Computed values

PBE+D3(BJ) predicts that Cd2MgS2Se [P3m1] has a unit cell volume of 150.8 Å³ and a number of formula units Z of 1.

r²SCAN+rVV10 predicts that Pt2Se3Te [P3m1] has a volume of the unit cell (6 atoms) of 131.5 Å³.